First-principles data

Formula  Symmetry  Functional  Result
HfTe  I4_1md, #109  r²SCAN  electric field gradient Vzz at Hf 3.25 ×10²¹ V/m²; Hf quadrupolar asymmetry parameter ηQ 0.04; unsigned quadrupole coupling constant (QCC) of Hf 265 MHz; frequency of the uppermost Hf NQR line 56.8 MHz; electric field gradient Vzz at Te 3.52 ×10²¹ V/m²; Te quadrupolar asymmetry parameter ηQ 0.74
La2IrZn3Ga4  P-4m2, #115  r²SCAN  electric field gradient Vzz at La -3.88 ×10²¹ V/m²; La quadrupolar asymmetry parameter ηQ 0.01; unsigned quadrupole coupling constant (QCC) of La 19.3 MHz; frequency of the uppermost La NQR line 4.15 MHz
Na3PaSe4  Cmmm, #65  r2SCAN+rVV10  electric field gradient Vzz at Pa -23.7 ×10²¹ V/m²; Pa quadrupolar asymmetry parameter ηQ 0.79
Sr2Pt4ZnSi3  P-4m2  r²SCAN  electric field gradient Vzz at Sr -1.88 ×10²¹ V/m²; Sr quadrupolar asymmetry parameter ηQ 0.90; unsigned quadrupole coupling constant (QCC) of Sr 13.9 MHz; frequency of the uppermost Sr NQR line 2.15 MHz; electric field gradient Vzz at Zn 3.85 ×10²¹ V/m²; Zn quadrupolar asymmetry parameter ηQ 0.00
NiRuF6  R-3, #148  r2SCAN+U  electric field gradient Vzz at Ni -1.83 ×10²¹ V/m²; Ni quadrupolar asymmetry parameter ηQ 0.44; unsigned quadrupole coupling constant (QCC) of Ni 7.17 MHz; frequency of the uppermost Ni NQR line 3.70 MHz; electric field gradient Vzz at Ru 24.5 ×10²¹ V/m²; Ru quadrupolar asymmetry parameter ηQ 0.04
HfTaC  P3m1, #156  r²SCAN  electric field gradient Vzz at Hf -3.45 ×10²¹ V/m²; Hf quadrupolar asymmetry parameter ηQ 0.00; unsigned quadrupole coupling constant (QCC) of Hf 281 MHz; frequency of the uppermost Hf NQR line 60.2 MHz; electric field gradient Vzz at Ta -4.02 ×10²¹ V/m²; Ta quadrupolar asymmetry parameter ηQ 0.00
BaY2In2  P4/mbm, #127  r²SCAN  electric field gradient Vzz at In -13.8 ×10²¹ V/m²; In quadrupolar asymmetry parameter ηQ 0.83; unsigned quadrupole coupling constant (QCC) of In 257 MHz; frequency of the uppermost In NQR line 40.4 MHz
LaMg3Ni8  R3m, #160  r²SCAN  electric field gradient Vzz at La -1.67 ×10²¹ V/m²; La quadrupolar asymmetry parameter ηQ 0.00; unsigned quadrupole coupling constant (QCC) of La 8.33 MHz; frequency of the uppermost La NQR line 1.78 MHz